Q: What does r2SCAN give for Cu<sub>3</sub>Rh<sub>3</sub>S<sub>8</sub> (R-3m)?
A: The bulk modulus is 112 GPa.

Q: What does MACE-MPA-0 (machine-learned potential) give for Ta<sub>3</sub>Ni (Pm-3n)?
A: The bulk modulus is 173 GPa.